DFT results

Mg4Zn3NiO8 (P3m1)
functional: DFT-PBEsol
cell volume V (16 atoms): 188.1 Å³

Tb12Mn6Pb (Im-3)
functional: DFT-PBE
unit-cell volume: 939.7 Å³
number of formula units Z: 2

Na2Li5Cu2Cl11 (P-1)
functional: DFT-r2SCAN
unit cell volume: 418.4 Å³
number of atoms in the cell: 20

LiCd2AlO4 (I-4)
functional: r2SCANh
volume of the unit cell: 202.7 Å³
number of atoms in the cell: 16

BaAlI7 (P-421m)
functional: r2SCAN+rVV10
unit cell volume (Z = 2): 914.4 Å³
volume per atom: 50.80 Å³

Y2PtCu (Fm-3m)
functional: DFT-r2SCAN
volume of the unit cell: 334.9 Å³
number of formula units Z: 4

α-AlF3
functional: DFT (LDA)
unit-cell volume (hexagonal axes, Z = 6): 245.1 Å³
volume per atom: 10.21 Å³

Na2Al2PoTe3 (Fmm2)
functional: DFT-PBEsol
unit cell volume: 913.2 Å³
number of formula units Z: 4

YBiTe (P4/nmm)
functional: r2SCAN+rVV10
cell volume: 177.2 Å³
number of formula units Z: 2
volume per atom: 29.54 Å³

Sb4Se5S (Pmn21)
functional: PBE+D3(BJ)
unit cell volume: 520.9 Å³
number of atoms in the cell: 20

AgZnAsSe4 (I-4)
functional: SevenNet-l3i5 (machine-learned potential)
volume of the unit cell (14 atoms): 354.1 Å³

La4In3 (R-3)
functional: DFT-r2SCAN
cell volume V (hexagonal axes, 42 atoms): 1320 Å³
volume per atom: 31.43 Å³